First-principles data

| crystal | symmetry | system | theory | remark | result |
|---|---|---|---|---|---|
| La4Os6O19 | #197 | - | r2SCAN meta-GGA | - | ΔE_f -2.11 eV/atom |
| Mn6C2O | P42/mnm | - | DFT (PBEsol) | - | ΔE_f -0.22 eV/atom |
| Mn3Ir13 | Amm2 | - | r2SCAN+rVV10 | not the ground state | calculated band gap 0.00 eV |
| cubic CeO2(110)/orthorhombic CaSnO3(100) stack | - | - | r2SCAN+rVV10 | - | W_sep 1.41 J m-2; closest atomic contact across the interface 2.30 angstrom; interface dipole potential -0.91 eV |
| CoSbP | #14 | - | r2SCAN meta-GGA | - | energy above the ground-state hull 34 meV atom⁻¹; cohesion energy 3.87 eV/atom; D_calc 7.20 g/cm^3; formation energy per atom including spin-orbit coupling -0.312 eV/atom |
| C15H10CsNO5 | #4 | - | r2SCAN+rVV10 | - | exfoliation energy of the unrelaxed monolayer 43.3 meV/Å^2; center-to-center distance between adjacent layers in the bulk 10.99 angstrom; distance of closest approach between atoms of different layers 2.18 angstrom |
| Hf3N4 | C2/m | holes | r2SCAN+SOC | The undoped crystal's own electrons and holes change the coefficient by 10 μV/K or more up to 10¹⁸ per cm³ at 900 K, and the second set's often at heavier doping and lower temperature too. Those values hang on the gap, and on giving electrons and holes the same relaxation time. r2SCAN usually makes a gap too narrow. HSE06 gives these bands a gap of 1.88 eV | Seebeck coefficient S at room temperature and doping concentration 1e+18 cm⁻³ 593 uV/K; Seebeck coefficient S at room temperature and doping concentration 1e+19 cm⁻³ 396 uV/K; Seebeck coefficient S at room temperature and doping concentration 1e+20 cm⁻³ 206 uV/K; Seebeck coefficient S at room temperature and doping concentration 1e+21 cm⁻³ 63 uV/K |
| double perovskite Cs2NaInCl6 | - | - | r2SCAN meta-GGA | - | cell volume per atom 29.4 Å³/atom |
| MgHg2Se2S | #36 | n-type carriers | r2SCAN+SOC | The undoped crystal's own electrons and holes change the coefficient by 10 μV/K or more up to 10¹⁸ per cm³ at 900 K, and the second set's often at heavier doping and lower temperature too. Those values hang on the gap, and on giving electrons and holes the same relaxation time. r2SCAN usually makes a gap too narrow. HSE06 gives these bands a gap of 1.21 eV | maximum power factor per unit relaxation time (PF/τ) at room temperature 1.3 ×10¹⁰ W/(m K² s); maximum power factor per unit relaxation time (PF/τ) at 600 K 3.5 ×10¹⁰ W/(m K² s); maximum power factor per unit relaxation time (PF/τ) at 900 K 6.3 ×10¹⁰ W/(m K² s) |
| SiSeF8 | I-4 | - | r2SCAN+rVV10 | - | calculated band gap 5.73 eV |
| SrGa | Pnma | - | r2SCAN meta-GGA | - | abs. cross section per particle volume (small sphere in water, 400–700 nm) 25 μm²/μm³; abs. cross section per particle volume (small sphere in water, 700–1350 nm) 7.8 μm²/μm³ |
| LaNi3Ge2 | #194 | - | r2SCAN meta-GGA | - | abs. cross section per particle volume (small sphere in water, 400–700 nm) 21 μm²/μm³; abs. cross section per particle volume (small sphere in water, 700–1350 nm) 7.3 μm²/μm³ |